Within DFT (r2SCAN), rhombohedral CdInPTe in R3m, #160 is found to have a density of 5.336 g/cm³, a mean distance to the nearest neighbour of 2.620 Å, a lattice constant a of 4.344 Å, a lattice constant c of 22.04 Å and a mean distance from the Te site to its 4 nearest neighbours of 2.813 Å. amorphous (SiO2)0.86(MgO)0.14 was studied in r2SCAN+rVV10 (remark: a learned potential made the glass), where its density equals 2.32 g/cm³. trigonal La2CF2 in P-3m1, #164 was studied in DFT (r2SCAN), where its density equals 5.970 g/cm³, its mean distance to the nearest neighbour equals 2.579 Å, its lattice constant a equals 3.948 Å, its lattice constant c equals 6.756 Å and its mean distance from the La site to its 7 nearest neighbours equals 2.636 Å. Within DFT (r2SCAN), monoclinic AgZn3Ga12 in C2/m, #12 (remark: elastically unstable) is found to have a density of 6.75 g/cm³. orthorhombic MnInSiO5 in Pnnm, #58 was studied in r2SCAN+U, where its density equals 4.25 g/cm³ and its energy above competing phases equals 48 meV/atom. orthorhombic ordered CaGe0.5Si1.5 in Imm2, #44 was studied in DFT (r2SCAN), where its density equals 3.12 g/cm³, its energy above competing phases equals 60 meV/atom, its cohesive energy equals 4.09 eV/atom and its states at Fermi level equals 0.26 per eV per atom. ScNi2Cd in Fm-3m was studied in DFT (r2SCAN), where its density equals 7.616 g/cm³, its mean distance to the nearest neighbour equals 2.690 Å, its lattice constant a equals 6.211 Å and its mean distance from the Ni site to its 8 nearest neighbours equals 2.690 Å. trigonal VWN in P31m, #157 was studied in DFT (r2SCAN), where its density equals 12.15 g/cm³, its mean distance to the nearest neighbour equals 2.007 Å, its lattice constant a equals 5.017 Å, its lattice constant c equals 4.678 Å and its mean distance from the V site to its 3 nearest neighbours equals 1.992 Å.